| Formula | Space group | Case | expt. | Theory | Result |
|---|---|---|---|---|---|
| HfZrRu2P2 | P-4m2 | - | - | r²SCAN | lowest zone-center optical phonon frequency (negative if imaginary) 44.93 1/cm |
| CaY$_{2}$InS | P4/mmm | - | - | PBEsol | lowest zone-center optical phonon frequency (negative if imaginary) 49.60 1/cm |
| Ca3Te2Se | Immm | - | - | vdW-DF2 | lowest zone-center optical phonon frequency (negative if imaginary) 77.59 1/cm |
| MgAl$_{2}$O$_{4}$ | Cmcm | uniaxial strain ∥ [001]: +1% | unstrained MgAl2O4 (Fd-3m): electronic permittivity 2.95 (square of refractive index, labelled sodium D line); unstrained MgAl2O4 (spinel, Fd-3m): refractive index 1.718 (at 589 nm) | r²SCAN | lowest zone-center optical phonon frequency (negative if imaginary) 119.3 1/cm; mean high-frequency relative permittivity 3.091; long-wavelength refractive index n$_{∞}$ averaged over polarisation directions 1.758 |
| C11b MoGe$_{2}$ | - | - | - | PET-OMat-S (machine-learned potential) | lowest zone-center optical phonon frequency (negative if imaginary) 173.5 1/cm |
| V2O5 | P-1 | -1% uniaxial strain along [100] | - | PET-OMat-S+D3(BJ) (machine-learned potential) | lowest zone-center optical phonon frequency (negative if imaginary) 74.95 1/cm |
| InAl2PAs2 | Immm | - | - | PBEsol | lowest zone-center optical phonon frequency (negative if imaginary) 82.04 1/cm |
| Au3InSnBi | R3 | +3.6% shear strain between [11-20] and [1-100] | - | PET-OMAD-S (machine-learned potential) | lowest zone-center optical phonon frequency (negative if imaginary) 27.89 1/cm |
| MgSeO$_{4}$ | I$\bar{4}$ | - | - | r²SCAN | lowest zone-center optical phonon frequency (negative if imaginary) 101.0 1/cm |
| ScSeF | C2/m | under biaxial strain of +2.25% in the (001) plane, other dimensions fixed | - | HSE06+D3 | lowest zone-center optical phonon frequency (negative if imaginary) 84.21 1/cm |
| NiAu$_{2}$Sn$_{2}$ | P$\bar{6}$m2 | - | - | HSE12 | lowest zone-center optical phonon frequency (negative if imaginary) 33.26 1/cm |
| tetragonal SrTiO3 | I4/mcm | +2% uniaxial strain along [100] | unstrained SrTiO3 (Pm-3m): refractive index 2.49 (average index); unstrained SrTiO3 (perovskite, Pm-3m): electronic permittivity 5.2 | PBEsol | lowest zone-center optical phonon frequency (negative if imaginary) -135.3 1/cm; mean high-frequency relative permittivity 6.343; long-wavelength refractive index n$_{∞}$ averaged over polarisation directions 2.519 |
| β-TaNO | - | biaxially strained by +0.8% in the (010) plane | - | PBEsol | lowest zone-center optical phonon frequency (negative if imaginary) 128.8 1/cm; mean high-frequency relative permittivity 8.852; long-wavelength refractive index n$_{∞}$ averaged over polarisation directions 2.975 |
| Ru$_{2}$ZnAl$_{3}$ | Cmmm | - | - | r²SCAN | lowest zone-center optical phonon frequency (negative if imaginary) 95.20 1/cm |
| ScSnF$_{5}$ | Immm | - | - | PET-MAD-S 1.6 (machine-learned potential) | lowest zone-center optical phonon frequency (negative if imaginary) -108.2 1/cm |
| WPtCd | P4/nmm | biaxially strained by +3% in the (001) plane | - | HSE06 | lowest zone-center optical phonon frequency (negative if imaginary) -36.17 1/cm |
| TiNbVN3 | Cm | - | - | PET-OMAD-S (machine-learned potential) | lowest zone-center optical phonon frequency (negative if imaginary) 243.2 1/cm |
| delta′-Ti$_{2}$N | - | under biaxial strain of +2% in the (001) plane, other dimensions fixed | - | GFN1-xTB (tight binding) | lowest zone-center optical phonon frequency (negative if imaginary) 173.6 1/cm |
| BSi$_{2}$As | I$\bar{4}$2d | pressure: 4.5 GPa | - | HSE06 | lowest zone-center optical phonon frequency (negative if imaginary) 154.7 1/cm |
| YTi$_{2}$Al$_{6}$ | P6/mmm | - | - | MACE-MPA-0 (machine-learned potential) | lowest zone-center optical phonon frequency (negative if imaginary) 87.81 1/cm |
| Al7P5Sb2 | R3m | - | - | PBEsol | lowest zone-center optical phonon frequency (negative if imaginary) 35.34 1/cm; average lattice thermal conductivity at 300 K 23.81 W/(m K); basal-plane (⊥ c) lattice thermal conductivity at T = 300 K 29.74 W/(m K); phonon thermal conductivity along the c-axis at 300 K 11.94 W/(m K); isotropic average of the lattice thermal conductivity tensor at 300 K in the absence of isotopic disorder 24.02 W/(m K) |
| Ta$_{8}$AlGaGe$_{2}$ | P422 | biaxially strained by -2.4% in the (001) plane | - | r²SCAN | lowest zone-center optical phonon frequency (negative if imaginary) 93.56 1/cm |
| Zr$_{3}$AgZn$_{2}$ | P4/mmm | biaxially strained by -0.8% in the (001) plane | - | r²SCAN | lowest zone-center optical phonon frequency (negative if imaginary) 79.01 1/cm |
| La$_{2}$GaTe | P4/mmm | - | - | PET-OMat-S (machine-learned potential) | lowest zone-center optical phonon frequency (negative if imaginary) 50.24 1/cm |